We ran DFT-HSE06 on monoclinic C12H16FeN2O8 (space group C2/m, #12) and found that its calculated band gap is 2.35 eV.
We ran r2SCAN+rVV10 on Pm-3m Ba3SnO(110) on P-31c Ti6O(10-11) and found that its work of separation is 1.27 J/m², its shortest distance across is 2.71 Å and its contact potential is -1.40 eV.